DFT results

Q: What does r²SCAN+rVV10 give for Y4SnTe3 (space group No. 65)?
A: The calculated bandgap energy is 0.00 eV.

Q: What does r²SCAN+U give for K3Mg2VF9 (space group No. 164)?
A: The calculated bandgap energy is 3.19 eV.

Q: What does AM05 give for Ti3Zn (space group No. 221)?
A: The calculated bandgap energy is 0.00 eV.

Q: What does HSEsol give for Pb4Si3 (space group No. 160) (cell parameters taken from Sn4Si3)?
A: The calculated bandgap energy is 0.00 eV.

Task: estimate the DFT-HSE06 result for the (110) facet of RhZnSb (space group No. 216) (film 8.6 angstroms in thickness).
Answer: calculated bandgap energy 0.00 eV

Q: What does DFT-HSE06 give for Rb2TeCl4 (space group No. 139)?
A: The calculated bandgap energy is 3.07 eV.

Q: What does r²SCAN+SOC give for TiGaSi (space group No. 63) (biaxially strained by -2.4% in the (001) plane)?
A: The calculated bandgap energy is 0.00 eV.

Q: What does DFT-r2SCAN give for Li2NpO3 (space group No. 65)?
A: The calculated bandgap energy is 1.20 eV.

Q: What does DFT-HSE06 give for La2Ni3 (space group No. 164)?
A: The calculated bandgap energy is 0.00 eV.

Q: What does DFT-HSE06 give for MgGa2Te4 (space group No. 82)?
A: The calculated bandgap energy is 2.18 eV.

Task: estimate the vdW-DF2 result for the (10-11) facet of BaCa2P2 (space group No. 164) (film 7.2 angstroms in thickness).
Answer: calculated bandgap energy 1.34 eV

Q: What does HSE06, corrected for spin-orbit coupling give for half-Heusler titanium cobalt antimonide?
A: The calculated bandgap energy is 1.43 eV.

Task: estimate the DFT-HSE06 result for Ag2Au3Sc5O10 (space group No. 12).
Answer: calculated bandgap energy 3.24 eV

Q: What does DFT-r2SCAN give for Cs3PSe4 (space group No. 62)?
A: The calculated bandgap energy is 2.37 eV.

Task: estimate the GW (G0W0 from r²SCAN) result for AlVO4 (aluminum vanadate) (space group No. 2).
Answer: calculated bandgap energy 5.60 eV

Task: estimate the DFT-HSE06 result for ordered Ga0.5Al0.5N (space group No. 129) (10 GPa).
Answer: calculated bandgap energy 3.70 eV

Task: estimate the DFT-r2SCAN result for Sr2MgGe3 (space group No. 62).
Answer: calculated bandgap energy 0.00 eV

Q: What does DFT-HSE06 give for LaCoNiAs2 (space group P4/nmm)?
A: The calculated bandgap energy is 0.00 eV.

Task: estimate the DFT-HSE06 result for CuNb2O6 (copper niobate) (space group No. 2).
Answer: calculated bandgap energy 3.77 eV
In experiments on CuNb2O6 (phase not stated), the band gap is 1.9 eV (powder, p-type, solution combustion synthesis, calcined at 600 C).

Q: What does DFT (LDA) give for CO2 (carbon dioxide) (space group No. 64)?
A: The calculated bandgap energy is 6.37 eV.

Task: estimate the DFT-HSE06 result for CaHg2Te3 (space group No. 9).
Answer: calculated bandgap energy 1.23 eV

Q: What does DFT-HSE06 give for LiAgSn2F10·2H2O (space group No. 1)?
A: The calculated bandgap energy is 4.30 eV.

Q: What does PBEsol0 give for CuInAl3GaS8 (space group No. 160)?
A: The calculated bandgap energy is 2.61 eV.

Task: estimate the OFR2 result for CdTe (cadmium telluride) (space group No. 36).
Answer: calculated bandgap energy 0.90 eV
In experiments on CdTe (zincblende, F-43m), the band gap is 1.56 eV (300 K).